BiSe₂ (space group P1, No. 1) was studied in r²SCAN+rVV10, where its electron mass within layers equals 0.24 m_e, its electron density of states mass equals 0.58 m_e, its effective density of conduction states at 300 K equals 1.1e+19 per cm³, its distance to the next conduction band equals 0.76 eV, its hole mass equals 0.78 m_e and its hole mass within layers equals 0.66 m_e.
PtSnSe₄ (space group C2/m, No. 12) was studied in r²SCAN+rVV10, where its electron mass within layers equals 0.52 m_e, its electron density of states mass equals 1.8 m_e, its effective density of conduction states at 300 K equals 6e+19 per cm³, its distance to the next conduction band equals 0.66 eV, its hole mass equals 0.42 m_e and its hole mass within layers equals 1.1 m_e.